First-principles data

With r2SCAN+rVV10, we obtain for ordered Ba0.25Ca0.75S (space group No. 194) a closest Ca–S contact distance of 2.86 Å and a closest Ba–S contact distance of 3.11 Å.

With r²SCAN, we obtain for CsCa(N3)3·H2O (space group No. 2) a closest O–H contact distance of 0.98 Å, a first-neighbor distance r(N–N) of 1.16 Å, a closest Ca–O contact distance of 2.38 Å and a closest Cs–N contact distance of 3.22 Å.